Calculated properties

- La2Mn2O3Se2 in I4/mmm, tetragonal, point defect V_{Mn}⁰, Mn-rich: r²SCAN defect formation energy 1.57 eV
- monoclinic HfO2, Ca_{Hf}-N_{O}: r²SCAN energy of the lowest-lying structure found with net charge -3 and pair distance 3.84 Å, referenced to the closest pair -0.41 eV, energy of the lowest-lying structure found with net charge -3 and pair distance 4.02 Å, referenced to the closest pair -0.38 eV, energy of the lowest-lying structure found with net charge -3 and pair distance 4.24 Å, referenced to the closest pair -0.40 eV, energy of the lowest-lying structure found with net charge -3 and pair distance 4.36 Å, referenced to the closest pair -0.43 eV, energy of the lowest-lying structure found with net charge -3 and pair distance 4.45 Å, referenced to the closest pair -0.38 eV, energy of the lowest-lying structure found with net charge -3 and pair distance 4.49 Å, referenced to the closest pair -0.24 eV
- trigonal Se in P3_121, trigonal: HSE06+SOC ratio of electrical conductivity to relaxation time at 900 K without doping 0.0011 ×10¹⁸ per Ω m s
- HfNiRhAu in Pmmm, orthorhombic: r²SCAN stiffness coefficient c44 112 GPa, stiffness coefficient c55 126 GPa, stiffness coefficient c66 108 GPa
- Li5Au2Tl in I4/mmm: r²SCAN volume per atom 16.7 Å³ per atom
- RbBaVS4 in P2_1/m, monoclinic: r²SCAN+rVV10 average atomic basin volume of rubidium from Bader analysis 28.2 Å3, average atomic basin volume of barium from Bader analysis 26.2 Å3, average atomic basin volume of vanadium from Bader analysis 9.5 Å3, average atomic basin volume of sulfur from Bader analysis 33.3 Å3
- Al5B2P2As5 in R3m, rhombohedral, point defect In_{Al} (site 2 of 5), 1 in 15: r²SCAN substitution energy 0.96 eV
- C13H16AgClN2 in P-1, triclinic: r²SCAN+rVV10 shifted to the HSE06 gap index of refraction at 589 nm along a principal axis tilted 18° from b 1.68, real part of the refractive index at 589 nm with the electric field 46° off the a axis 1.80, refractive index at 589 nm at 39° to the c axis 1.87